Compound, Symmetry, Case, Theory, Remark, Result
Cr3O8, "P-1, No. 2", -, DFT-HSE06, -, computed layer band gap 1.99 eV
Hg2GeSiP4, "I-4, No. 82", -, PBE0, -, computed band gap 2.09 eV
C2H9FeNO7P2, "P-1, No. 2", -, DFT-HSE06, -, computed band gap 4.22 eV
Li4FeCrO6, "P1, No. 1", -, r2SCAN+U, -, electron density of states mass 7.5 m_e; effective density of conduction states at 300 K 5.2e+20 per cm³; distance to the next conduction band of its spin 0.12 eV; hole mass 6.0 m_e; hole density of states mass 8.4 m_e; effective density of valence states at 300 K 6.1e+20 per cm³
NbS3-I(001) surface, "P-1, No. 2", -, r2SCAN+D4, -, surface ionization energy 5.05 eV
RbReO4, "I4_1/a, No. 88", mobile electrons, HSE06 + spin-orbit coupling, -, highest power factor over relaxation time (300 K) 5.6 ×10¹⁰ W/(m K² s); highest power factor over relaxation time (600 K) 11 ×10¹⁰ W/(m K² s); highest power factor over relaxation time (900 K) 12 ×10¹⁰ W/(m K² s)
Tl2Zr3S6, "C2/m, No. 12", -, DFT-r2SCAN, -, formation energy -1.49 eV/atom
Sr13Nd3Al8Ta8O48, F-43m, "neutral O vacancy, O-rich", DFT-r2SCAN, -, formation energy 6.09 eV
La2Pd15Ag2, "R-3m, No. 166", -, DFT-r2SCAN, -, mean Bader charge (La) 1.73 e; mean Bader charge (Pd) -0.25 e; mean Bader charge (Ag) 0.13 e
La3Rh4Ge2, "C2/m, No. 12", -, DFT-r2SCAN, -, permittivity at 633 nm (ε1) 1.5; permittivity at 633 nm (ε2) 22
Nb5V2Mo5, "C2/m, No. 12", -, DFT-r2SCAN, -, states at the Fermi level per eV per atom of its element (Nb 4d) 0.65; states at the Fermi level per eV per atom of its element (V 3d) 0.86; states at the Fermi level per eV per atom of its element (Mo 4d) 0.45
La2MnO6, "C2/c, No. 15", at 600 K, r2SCAN+U, -, median free path (heat carriers) 9.6 nm; median speed (heat carriers) 2.5 km/s; median lifetime (heat carriers) 3.1 ps
Ti5VMn4, P4/mmm, -, DFT-r2SCAN, -, states at the Fermi level 1.05 per eV per atom
"a-Si–B–Ca–O (22.2 at.% Si, 7.4 at.% B, 7.4 at.% Ca and 63 at.% O)", -, -, DFT-r2SCAN, a learned potential made the glass, static dielectric constant 5.578
C4H10Cl4S2Te, "P2_1, No. 4", -, r2SCAN+rVV10, -, electron mass (along b) 1.4 m_e; electron mass (along [10−1]) 1.5 m_e; electron mass (at 6° from [101]) 20 m_e
Bi4O7(010) with a trigonal La2O3(0001) overlayer, -, -, r2SCAN+rVV10, -, work of separation 0.65 J/m²; shortest distance across 2.24 Å; interface dipole 1.56 eV
Ba2HgS3(001) surface, "Pnma, No. 62", "top layer Hg, then S, from the bulk band edges", r2SCAN+rVV10, -, surface electron affinity 3.98 eV
MgHf2Ga9, P4/mmm, -, DFT-r2SCAN, -, resistivity times mean free path along worst axis 13.5 ×10⁻¹⁶ Ω m²
BaBi2, "P2_1/m, No. 11", -, r2SCAN+rVV10, -, formation energy -0.82 eV/atom
Na2TlPSe4, "I-42m, No. 121", -, DFT-PBEsol, -, computed smallest direct gap 1.780 eV
Cu2Al3, "P-3m1, No. 164", "Hf at the Cu position, 1 in 12", DFT-PBEsol, doubtful, substitution energy 1.68 eV
Cu3VSe3Te, "R3m, No. 160", on the lattice of Cu3VS3Te, DFT-r2SCAN, -, lowest optical phonon at the zone centre (negative if imaginary) 68.06 cm⁻¹
NH4Y(SO4)2·H2O, P21/c, -, DFT-r2SCAN, -, hydrostatic bulk modulus 39.3 GPa
CsAg2AtCl2, "P2_1/m, No. 11", -, r2SCAN+rVV10, -, field gradient Vzz (At) 79.2 ×10²¹ V/m²; field gradient's asymmetry (At) 0.21